Crystal & Space group & Case & Functional & Computed G0W0 direct quasiparticle gap [eV] \\
\hline
rhombohedral CaMg(O$_2$)$_2$ & R-3 & gap: G0W0 & G0W0 from r²SCAN & 6.97 \\